Computed values

At the r2SCAN+U level, triclinic Mn3Cr2Ti(PO4)6 [No. 1] shows a bulk over shear modulus of 2.72, a longitudinal sound speed of 7.72 km/s, a transverse sound speed of 3.83 km/s, a mean sound speed of 4.30 km/s, a Debye temperature of 562 K and a minimum lattice thermal conductivity of 1.6 W/(m K). At the DFT (r2SCAN) level, hexagonal YMg15 [No. 187] (remark: metallic, and in good metals electrons carry most of the heat) shows a bulk over shear modulus of 2.01, a longitudinal sound speed of 5.73 km/s, a transverse sound speed of 3.13 km/s, a mean sound speed of 3.49 km/s, a Debye temperature of 363 K and a minimum lattice thermal conductivity of 0.81 W/(m K). According to DFT (r2SCAN), monoclinic Tm15S22 [No. 12] (remark: metallic, and in good metals electrons carry most of the heat) has a bulk over shear modulus of 2.23, a longitudinal sound speed of 4.49 km/s, a transverse sound speed of 2.38 km/s, a mean sound speed of 2.66 km/s, a Debye temperature of 282 K and a minimum lattice thermal conductivity of 0.65 W/(m K). At the r2SCAN+rVV10 level, CuAu-ordered CuAlSe2 shows a bulk over shear modulus of 1.70, a longitudinal sound speed of 3.39 km/s, a transverse sound speed of 1.95 km/s, a mean sound speed of 2.16 km/s, a Debye temperature of 232 K and a minimum lattice thermal conductivity of 0.53 W/(m K). At the DFT (r2SCAN) level, monoclinic Dy2GeO5 [No. 15] shows a bulk over shear modulus of 1.41, a longitudinal sound speed of 4.60 km/s, a transverse sound speed of 2.77 km/s, a mean sound speed of 3.07 km/s, a Debye temperature of 379 K and a minimum lattice thermal conductivity of 0.97 W/(m K). At the DFT (r2SCAN) level, tetragonal HfNbMnFe [No. 99] (remark: metallic, and in good metals electrons carry most of the heat) shows a bulk over shear modulus of 2.06, a longitudinal sound speed of 5.36 km/s, a transverse sound speed of 2.91 km/s, a mean sound speed of 3.25 km/s, a Debye temperature of 394 K and a minimum lattice thermal conductivity of 1.0 W/(m K). According to r2SCAN+rVV10, triclinic C26H28CoN4O12 [No. 2] has a bulk over shear modulus of 2.52, a longitudinal sound speed of 4.39 km/s, a transverse sound speed of 2.23 km/s, a mean sound speed of 2.50 km/s, a Debye temperature of 352 K and a minimum lattice thermal conductivity of 1.1 W/(m K). According to DFT (r2SCAN), MgMoB4 [Immm] (remark: metallic, and in good metals electrons carry most of the heat) has a bulk over shear modulus of 1.15, a longitudinal sound speed of 10.0 km/s, a transverse sound speed of 6.35 km/s, a mean sound speed of 6.99 km/s, a Debye temperature of 1007 K and a minimum lattice thermal conductivity of 3.0 W/(m K). According to DFT (r2SCAN), CuAl5S8 thiospinel has a bulk over shear modulus of 1.93, a longitudinal sound speed of 7.35 km/s, a transverse sound speed of 4.07 km/s, a mean sound speed of 4.53 km/s, a Debye temperature of 518 K and a minimum lattice thermal conductivity of 1.3 W/(m K). At the DFT (r2SCAN) level, Mg2RhO2(BO3) [Pbam] shows a bulk over shear modulus of 1.96, a longitudinal sound speed of 7.97 km/s, a transverse sound speed of 4.39 km/s, a mean sound speed of 4.90 km/s, a Debye temperature of 685 K and a minimum lattice thermal conductivity of 2.1 W/(m K). At the DFT (r2SCAN) level, monoclinic HoMoO4Cl [No. 12] shows a bulk over shear modulus of 3.63, a longitudinal sound speed of 4.72 km/s, a transverse sound speed of 2.12 km/s, a mean sound speed of 2.39 km/s, a Debye temperature of 277 K and a minimum lattice thermal conductivity of 0.75 W/(m K). At the DFT (r2SCAN) level, tetragonal BaBeAsH [No. 129] shows a bulk over shear modulus of 1.55, a longitudinal sound speed of 4.53 km/s, a transverse sound speed of 2.67 km/s, a mean sound speed of 2.96 km/s, a Debye temperature of 328 K and a minimum lattice thermal conductivity of 0.76 W/(m K). According to DFT (r2SCAN), trigonal BaMnP2S8 [No. 147] has a bulk over shear modulus of 1.27, a longitudinal sound speed of 4.73 km/s, a transverse sound speed of 2.94 km/s, a mean sound speed of 3.24 km/s, a Debye temperature of 346 K and a minimum lattice thermal conductivity of 0.76 W/(m K). At the DFT (r2SCAN) level, trigonal Ti2Ta4W3 [No. 164] (remark: metallic, and in good metals electrons carry most of the heat) shows a bulk over shear modulus of 3.16, a longitudinal sound speed of 4.48 km/s, a transverse sound speed of 2.12 km/s, a mean sound speed of 2.38 km/s, a Debye temperature of 276 K and a minimum lattice thermal conductivity of 0.74 W/(m K). According to DFT (r2SCAN), NaZnSb [P4/nmm] has a bulk over shear modulus of 2.29, a longitudinal sound speed of 3.37 km/s, a transverse sound speed of 1.77 km/s, a mean sound speed of 1.98 km/s, a Debye temperature of 204 K and a minimum lattice thermal conductivity of 0.46 W/(m K). At the DFT (r2SCAN) level, tetragonal ScPtGa5 [No. 123] (remark: metallic, and in good metals electrons carry most of the heat) shows a bulk over shear modulus of 2.72, a longitudinal sound speed of 4.29 km/s, a transverse sound speed of 2.13 km/s, a mean sound speed of 2.39 km/s, a Debye temperature of 275 K and a minimum lattice thermal conductivity of 0.71 W/(m K). According to DFT (r2SCAN), orthorhombic Ca3Mg2Ga [No. 65] (remark: metallic, and in good metals electrons carry most of the heat) has a bulk over shear modulus of 1.72, a longitudinal sound speed of 4.84 km/s, a transverse sound speed of 2.77 km/s, a mean sound speed of 3.08 km/s, a Debye temperature of 300 K and a minimum lattice thermal conductivity of 0.62 W/(m K). According to DFT (r2SCAN), K2NiF4-type Rb2ZnF4 [I4/mmm] has a bulk over shear modulus of 2.36, a longitudinal sound speed of 4.04 km/s, a transverse sound speed of 2.10 km/s, a mean sound speed of 2.35 km/s, a Debye temperature of 274 K and a minimum lattice thermal conductivity of 0.70 W/(m K). According to DFT (r2SCAN), orthorhombic YZnAl [No. 62] (remark: metallic, and in good metals electrons carry most of the heat) has a bulk over shear modulus of 1.31, a longitudinal sound speed of 5.57 km/s, a transverse sound speed of 3.43 km/s, a mean sound speed of 3.78 km/s, a Debye temperature of 412 K and a minimum lattice thermal conductivity of 0.93 W/(m K). At the DFT (r2SCAN) level, monoclinic Fe4Rh3Pt2 [No. 12] (remark: metallic, and in good metals electrons carry most of the heat) shows a bulk over shear modulus of 3.28, a longitudinal sound speed of 4.96 km/s, a transverse sound speed of 2.31 km/s, a mean sound speed of 2.60 km/s, a Debye temperature of 323 K and a minimum lattice thermal conductivity of 0.93 W/(m K). According to DFT (r2SCAN), tetragonal PrCr4Al8 [No. 139] (remark: metallic, and in good metals electrons carry most of the heat) has a bulk over shear modulus of 1.14, a longitudinal sound speed of 6.90 km/s, a transverse sound speed of 4.39 km/s, a mean sound speed of 4.82 km/s, a Debye temperature of 562 K and a minimum lattice thermal conductivity of 1.3 W/(m K). At the DFT (r2SCAN) level, orthorhombic KMnO4 [No. 62] shows a bulk over shear modulus of 2.98, a longitudinal sound speed of 3.28 km/s, a transverse sound speed of 1.58 km/s, a mean sound speed of 1.78 km/s, a Debye temperature of 212 K and a minimum lattice thermal conductivity of 0.57 W/(m K). According to DFT (r2SCAN), tetragonal YAuIn2 [No. 139] (remark: metallic, and in good metals electrons carry most of the heat) has a bulk over shear modulus of 2.23, a longitudinal sound speed of 3.55 km/s, a transverse sound speed of 1.88 km/s, a mean sound speed of 2.10 km/s, a Debye temperature of 220 K and a minimum lattice thermal conductivity of 0.50 W/(m K). At the DFT (r2SCAN) level, orthorhombic LaY2Ru [No. 63] (remark: metallic, and in good metals electrons carry most of the heat) shows a bulk over shear modulus of 2.29, a longitudinal sound speed of 3.39 km/s, a transverse sound speed of 1.78 km/s, a mean sound speed of 1.99 km/s, a Debye temperature of 193 K and a minimum lattice thermal conductivity of 0.41 W/(m K). According to r2SCAN+rVV10, K2Sn2S5 [C2/c] has a bulk over shear modulus of 1.84, a longitudinal sound speed of 3.98 km/s, a transverse sound speed of 2.24 km/s, a mean sound speed of 2.49 km/s, a Debye temperature of 250 K and a minimum lattice thermal conductivity of 0.53 W/(m K). At the DFT (r2SCAN) level, TmCoSi [Pnma] (remark: metallic, and in good metals electrons carry most of the heat) shows a bulk over shear modulus of 1.61, a longitudinal sound speed of 4.84 km/s, a transverse sound speed of 2.82 km/s, a mean sound speed of 3.13 km/s, a Debye temperature of 370 K and a minimum lattice thermal conductivity of 0.92 W/(m K). At the DFT (r2SCAN) level, orthorhombic HfCrSi [No. 62] (remark: metallic, and in good metals electrons carry most of the heat) shows a bulk over shear modulus of 1.38, a longitudinal sound speed of 5.40 km/s, a transverse sound speed of 3.28 km/s, a mean sound speed of 3.62 km/s, a Debye temperature of 429 K and a minimum lattice thermal conductivity of 1.1 W/(m K). At the DFT (r2SCAN) level, TiIr6Al5 [Immm] (remark: metallic, and in good metals electrons carry most of the heat) shows a bulk over shear modulus of 2.02, a longitudinal sound speed of 5.53 km/s, a transverse sound speed of 3.02 km/s, a mean sound speed of 3.37 km/s, a Debye temperature of 419 K and a minimum lattice thermal conductivity of 1.1 W/(m K). At the r2SCAN+rVV10 level, orthorhombic La5Al2Te2 [No. 64] (remark: metallic, and in good metals electrons carry most of the heat) shows a bulk over shear modulus of 2.24, a longitudinal sound speed of 3.72 km/s, a transverse sound speed of 1.97 km/s, a mean sound speed of 2.20 km/s, a Debye temperature of 206 K and a minimum lattice thermal conductivity of 0.42 W/(m K). According to DFT (r2SCAN), tetragonal YRh2Zn [No. 123] (remark: metallic, and in good metals electrons carry most of the heat) has a bulk over shear modulus of 2.55, a longitudinal sound speed of 4.85 km/s, a transverse sound speed of 2.46 km/s, a mean sound speed of 2.76 km/s, a Debye temperature of 324 K and a minimum lattice thermal conductivity of 0.85 W/(m K). At the DFT (r2SCAN) level, cubic Zn3Sb4O6F6 [No. 217] shows a bulk over shear modulus of 2.73, a longitudinal sound speed of 4.71 km/s, a transverse sound speed of 2.34 km/s, a mean sound speed of 2.63 km/s, a Debye temperature of 322 K and a minimum lattice thermal conductivity of 0.89 W/(m K). According to DFT (r2SCAN), Sc6P5 [C2/m] (remark: metallic, and in good metals electrons carry most of the heat) has a bulk over shear modulus of 1.42, a longitudinal sound speed of 7.24 km/s, a transverse sound speed of 4.36 km/s, a mean sound speed of 4.82 km/s, a Debye temperature of 528 K and a minimum lattice thermal conductivity of 1.2 W/(m K).